Computed values

ilmenite-type MgGeO<sub>3</sub>, temperature: 300, grain: 20, mass of: Ge, mass: 24.3 by Boltzmann equation in r2SCAN, with Ge's mass set to 24.3 → mean lattice thermal conductivity in grains of 20 nm at 300 K by the Boltzmann equation in r2SCAN, with one element's mass changed 8.32 W/(m K)
Ca6HfS8 (Fm-3m), temperature: 300, grain: 20, mass of: S, mass: 16.0 by Boltzmann equation in r2SCAN, with S's mass set to 16 → mean lattice thermal conductivity in grains of 20 nm at 300 K by the Boltzmann equation in r2SCAN, with one element's mass changed 2.09 W/(m K)